| Formula | Space group | Theory | Result |
|---|---|---|---|
| Ti2LuLaO6 | I-42m, No. 121 | GGA-PBEsol | unit-cell volume (20 atoms) 228.9 Å³ |
| CuAgPt | I4mm, No. 107 | AM05 | unit cell volume 85.71 Å³; number of atoms in the cell 6 |
| Hg6CdSe5Te2 | R3m, No. 160 | SevenNet-l3i5 (machine-learned potential) | conventional cell volume (hexagonal axes, 42 atoms) 1364 Å³ |
| HgCu2SiSSe3 | Cm, No. 8 | r²SCAN | cell volume V 346.4 Å³; number of formula units Z 2 |
| InCu | R-3m, No. 166 | PET-OMAD-S (machine-learned potential) | unit cell volume (hexagonal axes) 103.7 Å³; number of atoms in the cell 6 |
| Fr6Se2IBr | P-6m2 | GGA-PBEsol | volume of the unit cell 561.2 Å³; number of atoms in the cell 10; volume per atom 56.12 Å³ |
| WAl5 | P6322 | PET-OMat-S (machine-learned potential) | unit-cell volume (12 atoms) 184.8 Å³ |
| AlBAs2 | I212121 | r²SCAN | cell volume V 575.2 Å³; number of atoms in the cell 32 |
| LiAg2VO4 | P-1 | r²SCAN | volume of the unit cell (16 atoms) 215.7 Å³ |
| Sn2PdCaO6 | Cmmm, No. 65 | r2SCAN+rVV10 | cell volume 250.4 Å³; number of atoms in the cell 20 |
| Ti2Zr3N5 | I4/mmm, No. 139 | PET-OMat-S (machine-learned potential) | volume of the unit cell 225.4 Å³; number of formula units Z 2 |
| KTlSn2Br6 | R3 | r2SCAN+rVV10 | volume of the unit cell (hexagonal axes, Z = 3) 1060 Å³; volume per atom 35.34 Å³ |
| Ni2Sr3P3 | Cmcm, No. 63 | r²SCAN | conventional cell volume 671.7 Å³; number of atoms in the cell 32 |
| Ti2ZrN | C2/m, No. 12 | r²SCAN | volume of the conventional unit cell (16 atoms) 246.9 Å³ |
| NpSr2Rb2O6 | C2/m, No. 12 | r2SCAN+U | unit cell volume 440.9 Å³; number of formula units Z 2; volume per atom 20.04 Å³ |
| ordered ZnCuSn1.5Si0.5P4 | C2, No. 5 | PET-MAD-S 1.6 (machine-learned potential) | unit cell volume 670.6 Å³; number of atoms in the cell 32 |